Mg$_{2}$Cr$_{2}$O$_{7}$ [C2/m] was studied in r2SCAN+U, where its volume magnetization μ$_{0M}$ equals 0.18 T.
Within r2SCAN, ScTiAl$_{6}$ [P4/mmm] is found to have a zz component of the Sc electric-field-gradient tensor in its principal axis system of 0.97 ×10²¹ V/m², a Sc quadrupolar asymmetry parameter η$_{Q}$ of 0.00, a magnitude of the Sc quadrupole coupling constant of 5.14 MHz, a maximum scandium nuclear quadrupole resonance (NQR) frequency of 1.10 MHz, a zz component of the Ti electric-field-gradient tensor in its principal axis system of -0.84 ×10²¹ V/m² and a Ti quadrupolar asymmetry parameter η$_{Q}$ of 0.00.
A Si$_\text{Ga}$ center in GaAl$_{2}$N$_{3}$ [Cm] (site 2a at 0 0 0, in the growth that favours it most) was studied in r2SCAN with HSE06 band edges, where its defect formation energy at mid-gap equals -0.38 eV.
Within PBEsol+DMFT, NbMoCo$_{10}$ [P312] (at 1.5 GPa) is found to have a highest long-lived on-site d-electron moment in the paramagnetic (PM) phase of 0.475 μ_B, a highest instantaneous on-site magnetic moment of the d electrons of 1.774 μ_B and a quasiparticle mass enhancement factor m*/m$_{b}$ of 1.703.
Within r2SCAN, CaZnSe$_{2}$ [I$\bar{4}$2d] is found to have a harmonic mean of the directional hole effective masses of 0.611 mₑ.
WFe14Ge [Cmmm] was studied in r2SCAN, where its volume magnetization μ$_{0M}$ equals 2.10 T and its spin polarization of the density of states at the Fermi level equals -31 %.
Li$_{13}$W$_{15}$N$_{28}$ [C2/m] was studied in r2SCAN, where its density ρ equals 10.11 g cm⁻³, its energy relative to competing phases equals 42 meV/atom, its cohesive energy (E$_{coh}$) equals 5.66 eV/atom and its density of states at the Fermi level equals 0.35 per eV per atom.
Within N12, BaPt$_{2}$BiSb [P2$_{1}$/m] (remark: doubtful) is found to have a DOS near E$_{F}$ (about ±0.2 eV) of 0.569 states/eV per atom.